Calculated properties

SrGe<sub>2</sub>Te<sub>3</sub> (space group P-3m1) by DFT (PBEsol) → unit-cell volume (Z = 1) 175.3 Å³, volume per atom 29.22 Å³
Sc<sub>6</sub>Ni<sub>16</sub>Al<sub>7</sub> (space group Fm-3m) by DFT (r2SCAN) → unit-cell volume (Z = 4) 1572 Å³
titanium dioxide (TiO<sub>2</sub>) (space group Pnma) by GFN1-xTB (tight binding) (remark: doubtful: it relaxed to a cell whose proportions differ from the given one's by over 8%) → unit-cell volume 178.1 Å³, number of formula units Z 4, volume per atom 14.84 Å³
BaCe<sub>2</sub>PdS<sub>5</sub> (space group I4/mcm) by DFT (r2SCAN) → unit-cell volume (36 atoms) 824.8 Å³, volume per atom 22.91 Å³
Ti3IrSi4 (space group Pm) by DFT (LDA) → unit-cell volume (Z = 1) 110.4 Å³, volume per atom 13.80 Å³
NbNF2 (space group I4cm) by DFT (r2SCAN) → unit-cell volume (Z = 4) 269.6 Å³
BaP3 (space group C2/m) by DFT (r2SCAN) → unit-cell volume 400.5 Å³, number of atoms in the cell 16
Sn<sub>2</sub>Ge<sub>6</sub>S<sub>4</sub>Te<sub>3</sub>Se (space group Cm) by DFT (PBEsol) → unit-cell volume 741.7 Å³, number of formula units Z 2
Al<sub>4</sub>AsSb<sub>3</sub> (space group Fmm2) by DFT (PBEsol) → unit-cell volume 883.0 Å³, number of formula units Z 4, volume per atom 27.59 Å³
TaVO5 (space group C2/m) by PET-MAD-S 1.6 (machine-learned potential) → unit-cell volume 361.3 Å³, number of formula units Z 4, volume per atom 12.90 Å³
HfZrS<sub>4</sub> (space group C2/c) by rev-vdW-DF2 → unit-cell volume 532.2 Å³, number of atoms in the cell 24, volume per atom 22.18 Å³
CuNbO<sub>3</sub> (space group C2/m) by DFT (r2SCAN) → unit-cell volume (40 atoms) 550.4 Å³
Cs<sub>2</sub>PdO<sub>2</sub> (space group Cmc2<sub>1</sub>) by r2SCAN+D3(BJ)-ATM → unit-cell volume (20 atoms) 411.3 Å³
Bi12GeO20 (space group I23) by hybrid DFT (HSE06) → unit-cell volume 1066 Å³, number of atoms in the cell 66
Nb<sub>6</sub>CuPb (space group Pm-3) by PET-MAD-S 1.6 (machine-learned potential) → unit-cell volume 144.4 Å³, number of atoms in the cell 8
NaGeCl3 (space group P63) by rev-vdW-DF2 → unit-cell volume (10 atoms) 266.5 Å³
HfZrTaTeSe<sub>5</sub> (space group Cm) by HSE06+D3(BJ) → unit-cell volume 418.2 Å³, number of atoms in the cell 18
TlNaCl<sub>2</sub> (space group P4/mmm) by DFT (PBEsol) → unit-cell volume (Z = 1) 94.77 Å³
PbTi<sub>2</sub>O<sub>6</sub> (space group P-31m) by HSEsol → unit-cell volume (Z = 1) 99.18 Å³
Tl<sub>2</sub>TeBr<sub>6</sub> (space group P4/mnc) by DFT (PBE) → unit-cell volume (18 atoms) 650.9 Å³, volume per atom 36.16 Å³
BaHfWO6 (space group Cmmm) by DFT (r2SCAN) → unit-cell volume 332.6 Å³, number of atoms in the cell 18
LaPdAgSn<sub>2</sub> (space group P4/nmm) by DFT (r2SCAN) → unit-cell volume 235.5 Å³, number of formula units Z 2
LiHS (space group P4/nmm) by DFT (r2SCAN) → unit-cell volume (6 atoms) 102.7 Å³, volume per atom 17.11 Å³
ScIn<sub>2</sub>GaN<sub>4</sub> (space group C2/m) by DFT (r2SCAN) → unit-cell volume 185.8 Å³, number of atoms in the cell 16
MoGeP (space group P4/nmm) by DFT (r2SCAN) → unit-cell volume 90.65 Å³, number of atoms in the cell 6, volume per atom 15.11 Å³
Mg<sub>4</sub>Pb<sub>4</sub>TeS<sub>3</sub>Se<sub>4</sub> (space group P1) by DFT (r2SCAN) → unit-cell volume 393.6 Å³, number of formula units Z 1
Ga<sub>2</sub>NSb (space group P3m1) by revTPSS → unit-cell volume 214.6 Å³, number of formula units Z 3, volume per atom 17.89 Å³
TiVN (space group P4/nmm) by DFT (r2SCAN) → unit-cell volume 65.88 Å³, number of formula units Z 2
IrSb<sub>2</sub> (space group Fm-3m) by DFT (LDA) → unit-cell volume (Z = 4) 264.2 Å³
Mn<sub>2</sub>CoCuAl<sub>4</sub> (space group Pmmm) by DFT (PBEsol) → unit-cell volume 98.50 Å³, number of formula units Z 1
Te<sub>3</sub>SeO<sub>12</sub> (space group P4/m) by DFT (PBEsol) → unit-cell volume 198.9 Å³, number of formula units Z 1, volume per atom 12.43 Å³
Sr<sub>3</sub>NF<sub>3</sub> (space group Pm-3m) by PET-MAD-S 1.6 (machine-learned potential) → unit-cell volume 136.6 Å³, number of formula units Z 1